Task: estimate the r2SCAN, harmonic result for hexagonal WP (tungsten phosphide) (space group P-6m2, no. 187).
Answer: r2SCAN first phonon gap ω_top/ω_bottom (no gap = 1) 1.58, r2SCAN ZPE 50.0 meV/atom and vibrational contribution to the entropy at 298 K using the r²SCAN functional 47.6 J/(mol K)

Q: What does r2SCAN+rVV10, harmonic give for tetragonal ZnAg2SiTe4 (space group I-4, no. 82)?
A: The r2SCAN first phonon gap ω_top/ω_bottom (no gap = 1) is 1.15, the r2SCAN ZPE is 24.6 meV/atom and the vibrational contribution to the entropy at 298 K using the r²SCAN functional is 345.6 J/(mol K).

Q: What does r2SCAN, harmonic give for Nb2Co3Si (space group P63/mmc)?
A: The r2SCAN first phonon gap ω_top/ω_bottom (no gap = 1) is 1.13, the r2SCAN ZPE is 39.7 meV/atom and the vibrational contribution to the entropy at 298 K using the r²SCAN functional is 168.0 J/(mol K).

Q: What does r2SCAN, harmonic give for tetragonal Ga4RhLaGe2 (space group P4/mmm, no. 123)?
A: The r2SCAN first phonon gap ω_top/ω_bottom (no gap = 1) is 1.15, the r2SCAN ZPE is 26.1 meV/atom and the vibrational contribution to the entropy at 298 K using the r²SCAN functional is 304.0 J/(mol K).